## WBa2N3 in P-1
r²SCAN results
average net Bader charge per Ba atom: 1.43 e
average net Bader charge per W atom: 1.94 e
average net Bader charge per N atom: -1.60 e

## C14H6Br2O2 in P-1
r2SCAN+rVV10 results
average net Bader charge per C atom: 0.13 e
average net Bader charge per H atom: 0.11 e
average net Bader charge per O atom: -1.14 e
average net Bader charge per Br atom: -0.07 e

## Y2MgRu in Pnma
r²SCAN results
average net Bader charge per Y atom: 1.35 e
average net Bader charge per Mg atom: 0.50 e
average net Bader charge per Ru atom: -3.19 e

## Pd5Ca4P5 in Cmcm
r²SCAN results
average net Bader charge per Ca atom: 1.45 e
average net Bader charge per Pd atom: -0.46 e
average net Bader charge per P atom: -0.70 e

## GaBi3O6 in Cmc21
r²SCAN results
average net Bader charge per Bi atom: 1.95 e
average net Bader charge per Ga atom: 1.86 e
average net Bader charge per O atom: -1.28 e

## VZr6As2 in P-62m
r²SCAN results
average net Bader charge per Zr atom: 0.89 e
average net Bader charge per V atom: -1.57 e
average net Bader charge per As atom: -1.88 e

## Fe2P5O16 in P2/c
r2SCAN+U results
average net Bader charge per Fe atom: 2.11 e
average net Bader charge per P atom: 3.89 e
average net Bader charge per O atom: -1.48 e